DFT (r2SCAN) gives V5Fe4Co [P4/mmm] an energy above hull of 78 meV/atom, a cohesive energy of 4.74 eV/atom, a states at Fermi level of 0.84 per eV per atom, an unenhanced Sommerfeld coefficient of 19.9 mJ/(mol K²) and a density of 7.18 g/cm³.